Calculated properties

* HfNi5 [Cmmm, No. 65], under biaxial strain of +3% in the (100) plane: PBEsol min. optical phonon freq. at Γ (imag. as negative) 118.9 cm-1
* Cu2GaAlSe2S2 [C2, No. 5], electron carriers: HSE06 + spin-orbit coupling thermoelectric power (TEP) at 900 K with doping of 1e+18 per cubic centimetre -434 uV/K, thermoelectric power (TEP) at 900 K with doping of 1e+19 per cubic centimetre -244 uV/K, thermoelectric power (TEP) at 900 K with doping of 1e+20 per cubic centimetre -104 uV/K
* Sr3W2O7 [I4/mmm], (001) surface: r²SCAN work function Φ 1.7 eV
* TbMgSn [I4/mmm, No. 139]: r²SCAN (remark: 4f levels left out) calculated electronic band gap 0.0 eV